First-principles data

DFT-HSE06 gives sulvanite-type Cu3TaS4 a κph at 300 K along the most thermally conductive direction, from the BTE at the HSE06 level of 4.75 W m-1 K-1.
DFT-HSE06 gives ZnGa2GeN4 (Pmn21) (temperature: 300, grain: 1000) a κph at 300 K along the most thermally conductive direction, from the BTE at the HSE06 level of 95.20 W m-1 K-1, an orientation-averaged phonon thermal conductivity at 300 K excluding phonon-isotope scattering (BTE with the HSE06 hybrid functional) of 100.66 W m-1 K-1, a HSE06-BTE ratio of four-phonon to total scattering for heat-conducting modes at T = 300 K of 3.2 %, a MFP below which phonons contribute 50% of κ_lat at 300 K (HSE06, BTE) of 610.9 nm, a lattice contribution to the a-axis thermal conductivity at 300 K (HSE06 + BTE) of 90.60 W m-1 K-1 and a HSE06-BTE κl ∥ b at 300 K of 90.92 W m-1 K-1.
DFT-HSE06 gives CaMg2Ga2N4 (P42/m) (temperature: 300) a κph at 300 K along the most thermally conductive direction, from the BTE at the HSE06 level of 9.90 W m-1 K-1, an orientation-averaged phonon thermal conductivity at 300 K excluding phonon-isotope scattering (BTE with the HSE06 hybrid functional) of 5.86 W m-1 K-1, a HSE06-BTE ratio of four-phonon to total scattering for heat-conducting modes at T = 300 K of 14.3 %, a MFP below which phonons contribute 50% of κ_lat at 300 K (HSE06, BTE) of 9.2 nm, a lattice contribution to the a-axis thermal conductivity at 300 K (HSE06 + BTE) of 3.69 W m-1 K-1 and a HSE06-BTE κl ∥ b at 300 K of 3.69 W m-1 K-1.
DFT-HSE06 gives GeAsN3 (P21) a κph at 300 K along the most thermally conductive direction, from the BTE at the HSE06 level of 50.26 W m-1 K-1 and a HSE06 gain in phonon thermal conductivity at 300 K on removing isotope scattering of 3.2 %.